First-principles data

1. ITZO glass (In:Zn:Sn = 61:30:9): r2SCAN with HSE06's shift (remark: a learned potential made the glass) n(633 nm) 2.147
2. Sn11.6In10.2Ge8.8Si4.6O65 glass: r2SCAN with HSE06's shift (remark: a learned potential made the glass) n(633 nm) 1.919